LaZn2PN4 (I-42m), at 300 K by r2SCAN meta-GGA -> cubic anharmonicity of the forces at classical thermal amplitudes as a percentage of the harmonic term 13, four-phonon scattering as a percentage of all scattering of heat-carrying phonons 4, coherences' conductivity κC as a percentage of total lattice thermal conductivity 2
Os2Lu (P63/mmc) by r2SCAN meta-GGA -> shear modulus 59.2 GPa, elastic modulus (E) 164 GPa, Poisson's ratio (μ) 0.39, mass per unit volume 17.8 g/cm³, B 239 GPa, Ranganathan–Ostoja-Starzewski anisotropy index 0.04
Y4CI5 (C2/m) by r2SCAN+rVV10 -> Im ε_inter at ħω = 3 eV 2.5, Im ε_inter at ħω = 5 eV 5.0
OsEr4Br4 (C2/c) by r2SCAN+rVV10 shifted to the HSE06 gap (remark: 4f levels left out) -> calculated optical absorption onset relative to Eg 0.21 eV, direct absorption edge (α = 10 μm⁻¹) 2.03 eV, α_dir(589 nm) 12 per μm, maximum theoretical PV efficiency for a 0.5-micrometer-thick absorber (direct absorption only) 27.6 %
Cs2MnCl4F2 (I4/mmm) by r2SCAN+U+rVV10 -> mass per unit volume 3.51 g/cm³, decomposition energy ΔEd (compound minus competing phases) 31 meV per atom
Sc6Sn2N (Fm-3m) by SevenNet-0 (machine-learned potential) -> polycrystalline P-wave velocity 4.593 km/s, transverse sound velocity vt of the polycrystalline aggregate 1.658 km/s, Debye temperature ΘD from the average sound velocity 206.1 K
Ag with Ge in solid solution (650 K) by r2SCAN meta-GGA -> ΔG_seg (bulk → GB) -0.229 eV, minimum segregation energy -0.431 eV, solute-induced volume change ΔV per solute atom 0.09 Å3
α-Al2O3 (R-3c), Si on Al's site next to a vacancy of Al by PBE0 (remark: Si_Al–v_Al(-4) may not be converged; Si_Al–v_Al can rearrange into a lower defect; v_Al can rearrange into a lower defect) -> complex binding energy for Si(Al)^-1 + V(Al)^-3 -> (Si(Al)–V(Al))^-4 (positive = bound) -0.36 eV
AuY3O6 (P-1), n-type conduction by r2SCAN+SOC -> S (600 K, doping 1e+18 cm⁻³) -713 μV K⁻¹, S (600 K, doping 1e+19 cm⁻³) -515 μV K⁻¹, S (600 K, doping 1e+20 cm⁻³) -318 μV K⁻¹, S (600 K, doping 1e+21 cm⁻³) -129 μV K⁻¹
InUF6 (Fm-3m) by r2SCAN+U -> magnitude of ms(U) with SOC 0.83 μ_B
Zn3Pb2MgTe6 (Pmm2) by DFT-LDA -> hole effective mass (harmonic mean over directions) 0.431 m₀
In4Pt2Pd3 (C2/m) by r2SCAN meta-GGA -> Im ε_inter at ħω = 3 eV 10, Im ε_inter at ħω = 5 eV 7.8